First-principles data

Compound & Space group & Functional & Remark & Magnetic moment [μB per formula unit] \\
\hline
Ni5Cr3Ba4As8 & C2, no. 5 & r2SCAN & - & 0.00 \\
MgCdS2 & P41212 & HSE06 & - & 0.00 \\
Cd2LaKTe4 & P-3m1, no. 164 & r2SCAN+rVV10 & - & 0.00 \\
K3InIr2O9 & P-3m1 & r2SCAN & - & 0.00 \\
rubidium lead trichloride (RbPbCl3) & R-3, no. 148 & r2SCAN+rVV10 & - & 0.00 \\
Al23Cu6Co21Si4 & P-43m, no. 215 & r2SCAN & the magnetic order is undecided & 12.29 \\
Sn3Ti & P42/mnm, no. 136 & PBEsol & - & 0.00 \\
Fe5Mo & F-43m, no. 216 & r2SCAN & - & 11.45 \\
CoRu7 & Pmmm, no. 47 & vdW-DF-C09 & another spin order may be lower & 0.73 \\
YScPd2 & Fm-3m & LDA & - & 0.00 \\
Cu2Ca3O4I2 & I4/mmm, no. 139 & r2SCAN+rVV10 & - & 0.00 \\
MoCo3 & P-6m2 & HSE06 & doubtful: it relaxed to a cell whose proportions differ from the given one's by over 8%; other calculations of this phase find no net moment & 5.84 \\